1. tetragonal Ba$_{2}$Pb$_{2}$P$_{2}$O (I4/mmm): WC (remark: doubtful: it includes the strain energy of another functional's geometry) heat of formation -0.8 eV per atom
2. SrV6O11 (Cc): r2SCAN+U c$_{v}$ at 298 K 0.600 J/g·K
3. KNbO3/KTa0.75Nb0.25O3 on La0.5Bi0.5Sc0.75In0.25O3(001): a dielectric-dependent hybrid with spin–orbit coupling (remark: this method failed a lab check: barrier for electrons) conduction band discontinuity ΔE$_{c}$ (positive if higher in KTa$_{0.75}$Nb$_{0.25}$O$_{3}$) 0.393 eV
4. orthorhombic ordered GaP$_{0.75}$Sb$_{0.25}$ (Amm2): PET-OMat-S+D3(BJ) (machine-learned potential) lowest zone-center optical phonon frequency (negative if imaginary) 41.28 cm^-1
5. tetragonal ordered Hf$_{0.8}$Ti$_{0.2}$Ru (P4/mmm): r2SCAN perceptual lightness L* 78, redness (a*) 1, CIE 1976 b* coordinate 2, CIELAB chroma C* 2
6. NbV5Mn6 (Cmmm): r2SCAN with spin–orbit coupling spin magnetization μ₀M 0.15 T
7. orthorhombic Li$_{2}$AmO$_{3}$ (Cmmm): r2SCAN DOS at E$_{F}$ with SOC 0.33 per eV per atom
8. Mg$_{2}$GeO$_{4}$ (110) with an InSb (110) overlayer: r2SCAN+rVV10 interfacial work of separation 0.98 J/m2, shortest nearest-neighbor distance across the interface 2.10 angstrom, interface dipole Δ 0.29 eV
9. La3NpO4Cl4 (P4mm): r2SCAN+U average QTAIM charge of La 2.13 e, average QTAIM charge of Np 2.14 e, average QTAIM charge of O -1.34 e, average QTAIM charge of Cl -0.79 e
10. cubic Hf$_{3}$SiO$_{8}$ (P$\bar{4}$3m): r2SCAN 11 component of the elastic stiffness tensor in Voigt notation 412 GPa, 12 component of the elastic stiffness tensor in Voigt notation 174 GPa, 44 component of the elastic stiffness tensor in Voigt notation 87.6 GPa
11. tetragonal CaZnSb$_{2}$ (I4/mmm): r2SCAN+rVV10 abs. cross section per particle volume (small sphere in water, 400–700 nm) 7.3 μm²/μm³, abs. cross section per particle volume (small sphere in water, 700–1350 nm) 9.7 μm²/μm³
12. cubic HfMnRhGe (F$\bar{4}$3m): HSE06 atomic volume 14 Å3/atom
13. monoclinic ordered ZrGe$_{0.5}$Si$_{0.5}$ (P2$_{1}$/m): r2SCAN 11 component of the elastic stiffness tensor in Voigt notation 290 GPa, 12 component of the elastic stiffness tensor in Voigt notation 73.0 GPa, 13 component of the elastic stiffness tensor in Voigt notation 76.9 GPa, 22 component of the elastic stiffness tensor in Voigt notation 234 GPa, 23 component of the elastic stiffness tensor in Voigt notation 108 GPa, 33 component of the elastic stiffness tensor in Voigt notation 225 GPa
14. monoclinic Sr$_{5}$Fe$_{3}$F$_{19}$ (Cc): r2SCAN+U iron 3d occupation number per atom 5.5, Fe 3d-band center vs. VBM (occupied states) -5.11 eV, fluorine 2p occupation number per atom 5.7, F 2p-band center vs. VBM (occupied states) -2.03 eV
15. hexagonal BaYPd$_{8}$B$_{2}$ (P6/mmm): r2SCAN Fermi-level DOS projected onto Ba 5d orbitals (per eV per Ba atom) 0.26, Fermi-level DOS projected onto Y 4d orbitals (per eV per Y atom) 0.26, Fermi-level DOS projected onto Pd 4d orbitals (per eV per Pd atom) 0.14, Fermi-level DOS projected onto B 2p orbitals (per eV per B atom) 0.22
16. Na3Tl3CaCl8 (R-3m): HSE06 theoretical energy gap 3.8 eV
17. orthorhombic Fr$_{3}$KBr$_{4}$ (Cmmm), +3% axial strain along [010] at fixed cross-section: PBEsol (remark: doubtful) hole conductivity effective mass (directional harmonic mean) 1.222 m_0
18. Pm-3m PdCu3(111) on P-3m1 CaCd2Sb2(0001): r2SCAN+rVV10 with HSE06 band edges (remark: this method failed a lab check: a barrier's change between two metals on one substrate) n-type SBH 0.44 eV, p-type SBH 0.14 eV
19. double perovskite Sr$_{2}$LuNbO$_{6}$: r2SCAN Sr-site V$_{zz}$ -4.45 ×10²¹ V/m², Sr-site field-gradient asymmetry parameter 0.43, Sr quadrupolar coupling constant C$_{Q}$ (absolute value) 32.8 MHz, highest NQR transition frequency for Sr 5.39 MHz, Lu-site V$_{zz}$ 2.55 ×10²¹ V/m², Lu-site field-gradient asymmetry parameter 0.18
20. triclinic CaCoCrVSe$_{6}$ (P1): r2SCAN (remark: the magnetic order is undecided) magnetization M 0.6 μB/atom
21. Mn5Sn7 (I4mm): r2SCAN incompressibility 54 GPa
22. rhombohedral Ta$_{4}$Mo (R$\bar{3}$m), +2.25% axial strain along [11$\bar{2}$0] at fixed cross-section: r2SCAN DOS within ~0.2 eV of E$_{F}$ 1.045 states/eV per atom, energy difference ΔE with respect to the unstrained lattice 8.195 meV per atom, σ (uniaxial, tension positive) 6.578 GPa
23. trigonal VAt$_{2}$ (P$\bar{3}$m1): r2SCAN+rVV10 energy separation to the next valence band of the same spin 0.01 eV
24. SrCaAuP (F-43m): HSE06 elastic constant C$_{44}$ 16.40 GPa, Poisson's ratio (Voigt–Reuss–Hill average) 0.281, polycrystalline longitudinal sound velocity 3.809 km/s, speed of sound (shear waves, polycrystal) 2.101 km/s, elastic Debye temperature θ$_{D}$ 238.8 K
25. monoclinic Y$_{6}$SbTe$_{3}$Se$_{2}$ (C2/m): r2SCAN+rVV10 11 component of the elastic stiffness tensor in Voigt notation 115 GPa, 12 component of the elastic stiffness tensor in Voigt notation 40.7 GPa, 13 component of the elastic stiffness tensor in Voigt notation 55.2 GPa, 22 component of the elastic stiffness tensor in Voigt notation 116 GPa, 23 component of the elastic stiffness tensor in Voigt notation 57.3 GPa, 33 component of the elastic stiffness tensor in Voigt notation 102 GPa
26. MnRhPt2 (P4/mmm): r2SCAN unscreened plasma frequency 5.01 eV, r.m.s. Fermi speed 4.31 ×10⁵ m/s, figure of merit ρ$_{0λ}$ 9.38 ×10⁻¹⁶ Ω m², ω$_{p}$,min 4.41 eV, largest principal plasma frequency 5.29 eV, product of bulk resistivity and mean free path (ρ$_{0λ}$) along the optimal axis 8.69 ×10⁻¹⁶ Ω m²
27. trigonal Ti$_{3}$TaSn$_{2}$ (P$\bar{3}$m1): PBEsol heat of formation -0.4 eV per atom
28. monoclinic CH$_{7}$N$_{7}$O$_{4}$ (Pc), +1.5% isotropic strain within the (001) plane: HSE06+BSE binding energy of the lowest zero-momentum exciton 3.256 eV
29. Ba0.75Ca0.25WO4 (I41/a), random alloy: r2SCAN alloy formation energy relative to the end members 17.7 meV per atom, regular-solution coefficient of the mixing energy 0.566 eV per shared site, calculated density 6.30 g cm⁻³, excess volume relative to Vegard's law 0.3 %
30. rhombohedral B$_{6}$O (boron suboxide) (R$\bar{3}$m), N atom occupying an O lattice site (N$_{O}$), under the most favorable growth conditions for the defect: r2SCAN with HSE06 band edges (remark: further charges may be stable) defect formation energy of the -1 charge state for E$_{F}$ at the valence band edge 1.68 eV
31. Cs2Au2TeSe (C2/m), 2 + 2 superlattice: DD-RSH-CAM theoretical energy gap 3.1 eV
32. tetragonal Sc$_{2}$HfAg (P4/mmm): r2SCAN mean atoms-in-molecules (AIM) basin volume for Sc 13.4 Å³, mean atoms-in-molecules (AIM) basin volume for Hf 31.9 Å³, mean atoms-in-molecules (AIM) basin volume for Ag 27.4 Å³